VPd3 (space group Fmmm) by MEAM (force field) => conventional cell volume 232.1 Å³, number of formula units Z 4
Pb3Bi(PO4)3 (space group Cc) by r2SCAN+D3 => conventional cell volume (Z = 4) 1111 Å³
PtPbCSn (space group P3m1) by r2SCAN => conventional cell volume (8 atoms) 170.1 Å³
K10Pd5Cl24 (space group P4/mmm) by HSEsol => conventional cell volume (Z = 1) 1109 Å³
BaSr3Bi4O12 (space group P1) by r2SCAN => conventional cell volume 315.6 Å³, number of formula units Z 1, volume per atom 15.78 Å³
P13C2 (space group R-3m) by HISS => conventional cell volume (hexagonal axes) 730.4 Å³, number of atoms in the cell 45
Y2TiNbSi2 (space group P-4m2) by PET-OMat-S (machine-learned potential) => conventional cell volume (6 atoms) 124.1 Å³
SnSe2 (space group P2/m) by r2SCAN+rVV10 => conventional cell volume (Z = 12) 945.4 Å³